Calculated properties

formula & symmetry & system & method & surface formation energy [J m-2] \\
\hline
MgAs$_{2}$ & I4$_{1}$22, No. 98 & (100)-oriented surface & r2SCAN & 0.7 \\